formula, symmetry, system, method, remark, cleavage energy [J/m²]
HfSn2S6, P-31m, "sheet, 2 layers", r2SCAN+D3(BJ), -, 0.30
CaOBr, C2/m, "sheet, 2 layers", HSE06+D3, -, 0.16
Si2Te, Cmcm, "sheet, 2 layers", r2SCAN+rVV10, -, 0.34
NbSnS4, C2/m, "sheet, 1 layer", r2SCAN+D3(BJ), -, 0.36
Po3Bi2, R-3m, "sheet, 3 layers", rev-vdW-DF2, -, 0.42
YInSe3, P3m1, "sheet, 2 layers", rVV10, -, 0.53
ZrTeS4, P2/m, "sheet, 1 layer", r2SCAN+D3(BJ), -, 0.31
ordered Sr0.5Ca0.5I2, P2/m, "sheet, 1 layer", rVV10, -, 0.22
TaWS3Se, Pm, "sheet, 1 layer", vdW-DF2, -, 0.31
TiSnSSe3, Cm, "sheet, 2 layers", rVV10, -, 0.40
CaMgP2Se6, R3, "sheet, 3 layers", r2SCAN+rVV10, -, 0.25
MgCdI4, P2/m, "sheet, 2 layers", HSE06+D3, -, 0.14
TcCl3, C2/m, "sheet, 1 layer", rVV10, -, 0.31
ScBiSb2Se6, Cm, "sheet, 1 layer", rVV10, -, 0.40
CaHI, P4/nmm, "sheet, 3 layers", r2SCAN+D3(BJ), -, 0.25
Hf2PtS3Se3, Cm, "sheet, 2 layers", MACE-MPA-0+D3(BJ) (machine-learned potential), -, 0.51
TaSn3SSe7, Pm, "sheet, 2 layers", rVV10, -, 0.39
MoSSe, R3m, "sheet, 2 layers", MACE-MPA-0+D3(BJ) (machine-learned potential), -, 0.51
Hf4ZrSe10, C2/m, "sheet, 1 layer", r2SCAN+D3(BJ), -, 0.33
CoSb2O3Br2, P-1, "sheet, 1 layer", r2SCAN+rVV10, not the ground state, 0.26
3R-InSe, -, "sheet, 3 layers", MACE-MPA-0+D3(BJ) (machine-learned potential), -, 0.29
ordered HfS1.5Te0.5, Pm, "sheet, 1 layer", HSE06+D3, -, 0.23
ordered SnSSe0.5Te0.5, Pm, "sheet, 2 layers", rev-vdW-DF2, -, 0.31
TaMoS3Se, Cm, "sheet, 2 layers", rVV10, -, 0.51
SnGeTe3, P-31m, "sheet, 2 layers", BEEF-vdW, -, 0.21
MnSbTe, P3m1, "sheet, 3 layers", r2SCAN+rVV10, -, 0.63
WReS3Se, Cm, "sheet, 2 layers", r2SCAN+D3(BJ), -, 0.49
ZrSe2Br2, P-1, "sheet, 1 layer", r2SCAN+D3(BJ), -, 0.24
HBiSe2O6, Cc, "sheet, 3 layers", HSE06+D3, -, 0.24
ZnTe, R-3m, "sheet, 1 layer", PET-MAD-S 1.6+D3(BJ) (machine-learned potential), -, 0.30
VPtSSe3, Cm, "sheet, 1 layer", r2SCAN+D3(BJ), -, 0.45
ZrSnS4, C2/m, "sheet, 2 layers", r2SCAN+D3(BJ), -, 0.33